formula	symmetry	functional	result
orthorhombic Li2PdO2 (lithium palladium oxide)	Immm	r2SCAN + spin-orbit coupling	Seebeck coefficient α at 900 K without doping -407 μV K⁻¹
monoclinic ordered In0.75Ga0.25N	Cm	HSE06 + spin-orbit coupling	undoped Seebeck coefficient along the best-conducting direction at 600 K -677 μV K⁻¹; undoped Seebeck coefficient along the best-conducting direction at 900 K -494 μV K⁻¹; S (undoped, second-best conducting axis, 600 K) -764 μV K⁻¹; S (undoped, second-best conducting axis, 900 K) -451 μV K⁻¹; undoped Seebeck coefficient along the third-best conducting direction at 600 K -729 μV K⁻¹; undoped Seebeck coefficient along the third-best conducting direction at 900 K -467 μV K⁻¹